Computed values

Formula & Theory & Remark & Result \\
\hline
Na(110) on top of NbAs$_2$(10-1), lattice match 3 & r2SCAN+rVV10 & - & interface separation energy 1.24 J/m²; minimum interfacial distance 2.82 Å; contact potential difference -2.12 eV \\
TiSi$_2$(010) (Cmcm) on top of Ge$_2$Sb$_2$Te$_5$(0001) & r2SCAN+rVV10 & this method failed a lab check: work of separation & interface separation energy 1.21 J/m² \\
Cu$_2$GeTe$_3$(010) on top of GaSb(110) & r2SCAN+rVV10 & this method failed a lab check: work of separation & interface separation energy 1.02 J/m² \\
V$_2$AlC(0001) on top of HfS$_3$(001) & r2SCAN+rVV10 & this method failed a lab check: work of separation & interface separation energy 3.67 J/m² \\
Ta$_2$GaC(0001) on top of Xe(100), lattice match 3 & r2SCAN+rVV10 & this method failed a lab check: work of separation & interface separation energy 0.182 J/m² \\
Ti$_2$AlC(0001) on top of Cu$_2$CdGeSe$_4$(103) & r2SCAN+rVV10 & this method failed a lab check: work of separation & interface separation energy 3.41 J/m² \\
Li(110) on W2C(101) (ζ-Fe2N structure) & r2SCAN+rVV10 & - & work of interfacial separation per unit area 2.57 J/m²; work of adhesion (lesser of the work of separation and twice the metal surface energy) 1.10 J/m²; θ$_c$ 0 °; interface distance d$_{int}$ 1.65 Å \\
Ti$_2$N(110) on top of Cu(110) & r2SCAN+rVV10 & - & interface separation energy 3.97 J/m²; minimum interfacial distance 2.45 Å; contact potential difference -1.04 eV \\